Computed values

Mg2MnPd4Sb (R-3m) / r2SCAN / Mn 3d electron count per atom (filled states): 5.4 / occupied Mn 3d band center relative to the Fermi level: -3.40 eV / Pd 4d electron count per atom (filled states): 9.5 / occupied Pd 4d band center relative to the Fermi level: -3.33 eV / Sb 5s electron count per atom (filled states): 1.6 / occupied Sb 5s band center relative to the Fermi level: -10.27 eV
CCl2F2 (Fdd2), at 2 gigapascals / HSE06+BSE / lowest direct exciton binding energy: 3.127 eV / BSE refractive index at 589 nm: 1.667
ZrCuSiAs-type CaFeAsF / r2SCAN / energy offset ΔE to the next same-spin valence band: 0.99 eV
SrIr2Si2 (I4/mmm) / r2SCAN / ab-plane electron-phonon resistivity at 300 K: 18.80 micro-ohm cm / ρ_ph(300 K) along c: 11.05 micro-ohm cm / electron-phonon coupling constant λ: 0.231 / conduction-electron mean free path at 300 K: 14.18 nm
NiPdTe4 (P2/m) / r²SCAN+rVV10 / Ni 3d electron count per atom (filled states): 8.8 / occupied Ni 3d band center relative to the Fermi level: -2.51 eV / Pd 4d electron count per atom (filled states): 9.1 / occupied Pd 4d band center relative to the Fermi level: -3.91 eV / Te 5s electron count per atom (filled states): 1.9 / occupied Te 5s band center relative to the Fermi level: -11.77 eV
IrH2F6 (P21/c) / r²SCAN+rVV10 / Néel transition temperature: 3.1 K / mean-field ordering temperature: 4.5 K / Θ_CW: 0.30 K / magnon band width: 3.6 meV / largest spin-wave velocity: 0.92 km s⁻¹ / min. magnon speed: 0.43 km s⁻¹
CsBaZnF6 (Imma) / r2SCAN / F 2p electron count per atom (filled states): 5.7 / F 2p-band center vs. VBM (occupied states): -1.53 eV
Fm-3m Pt(110) on C2/c Lu2SiO5(11-1) / r²SCAN+rVV10 / smallest cross-interface atomic separation: 2.03 angstrom / dipole potential step across the interface: 1.38 eV
Cr2Ti7O17 (P-1) / HSE06 / size of the largest magnetic moment inside any chromium atomic sphere: 2.40 Bohr magnetons
Ru7CoAl8 (Cmmm), neutral antisite Co on the Ru sublattice (Co_Ru) (site 1 of 4), cell size N_atoms = 32 / vdW-DF-C09 / near-Fermi-level density of states (DOS, window half-width ≈ 0.4 eV): 0.755 states/eV per atom
Ca2SnF8 (C2/m), +0.75% shear strain between [010] and [001] / PBEsol (remark: without LO-TO splitting) / maximum zone-center phonon frequency (no LO-TO splitting): 604 cm^-1
Ti5WGa4 (P4/mmm) / r2SCAN / interband ε_2 at 0.5 eV: 35 / interband ε_2 at 0.75 eV: 40 / interband ε_2 at 1 eV: 39 / interband ε_2 at 1.25 eV: 33 / interband ε_2 at 1.5 eV: 34 / interband ε_2 at 2 eV: 25